DFT results

Crystal & Space group & System & Theory & Electronic heat capacity coefficient γ [mJ/(mol K²)] \\
\hline
MoNi9As2 & P4/mmm & +1.2% biaxial strain in the (110) plane & PBEsol+DMFT & 54.41 \\
ReFeP & - & (010) film, about 8 Å thick, with Ru for the outermost Fe & PBEsol+DMFT & 7.710 \\
Sc5Co4Fe & P4/mmm & - & PBEsol+DMFT & 57.78 \\
RuRh2Co & P4/mmm & (1 1 0) facet, 5.6 Å thick film & PBEsol+DMFT & 38.428 \\
Al4Co5 & I4/mmm & - & PBEsol+DMFT & 54.603 \\
CoCu & P-3m1 & - & PBEsol+DMFT & 16.782 \\
Ta2HfVN4 & P4mm & - & PBEsol+DMFT & 13.992 \\
palladium(II) selenide (PdSe) & R-3m & - & PBEsol+DMFT & 2.568 \\
Ni4Al & I4/m & (0 0 1) facet, 3.5 Å thick film & PBEsol+DMFT & 42.400 \\
Sr8Ir4Co3Pt & R3m & - & PBEsol+DMFT & 158.35 \\
RuRhZnSn & F-43m & - & PBEsol+DMFT & 3.256 \\
LiMoOsAl & F-43m & - & PBEsol+DMFT & 0.848 \\
HfPdGeSi & Pmn21 & - & PBEsol+DMFT & 3.748 \\
Nb2AlN & P63/mmc & +1.2% (10-10) biaxial strain & PBEsol+DMFT & 2.848 \\
HfPtNi2 & P4/mmm & - & PBEsol+DMFT & 3.632 \\
MoWCoAl6 & P2 & - & PBEsol+DMFT & 13.599 \\